Calculated properties

AlV3O6 (aluminum vanadium oxide) (space group C2, No. 5) by r2SCAN+U => shear modulus 74.2 GPa, Young's modulus 192 GPa, Poisson ratio 0.29, density 4.31 g/cm³, hydrostatic bulk modulus 155 GPa, universal anisotropy index 0.03